MnCo5Ga4 in P4/mmm, No. 123; r2SCAN+DMFT at 600 K with a fixed double counting, paramagnetic, with an assumed rate for phonons; ρ_DMFT(600 K): 108 micro-ohm cm; thermopower at 600 K from DMFT: -22 μV K⁻¹